Within HSE06 + SOC, CB electrons in double perovskite Sr2AlSbO6 is found to have a largest ratio of power factor to scattering time at 300 K of 2.3 ×10¹⁰ W/(m K² s), a largest ratio of power factor to scattering time at 600 K of 6.5 ×10¹⁰ W/(m K² s) and a largest ratio of power factor to scattering time at 900 K of 12 ×10¹⁰ W/(m K² s).
Ni3Sn [P63/mmc] was studied in r2SCAN meta-GGA, where its EFG tensor eigenvalue V_zz for Ni equals 0.72 ×10²¹ V/m², its η of the EFG at Ni equals 0.12, its absolute value of eQV_zz/h at the nickel nucleus equals 2.81 MHz, its frequency of the uppermost Ni NQR line equals 1.41 MHz, its EFG tensor eigenvalue V_zz for Sn equals -1.38 ×10²¹ V/m² and its η of the EFG at Sn equals 0.00.
Within r²SCAN with HSE06 band edges, a Cl-for-O substitution (Cl_O) in brannerite-type zinc metavanadate [C2/m] (4i site, fractional coordinates 0.35, 0, 0.89, growth regime where this defect forms most readily) is found to have a formation energy ΔE_f with the Fermi level at the center of the bandgap of 0.69 eV.
Within r²SCAN+U, MnIn2SbO8 [Cmmm] is found to have a Mn spin moment magnitude (with SOC) of 2.58 μB and a total spin moment M_spin with spin–orbit coupling (SOC) of 2.00 μB per formula unit.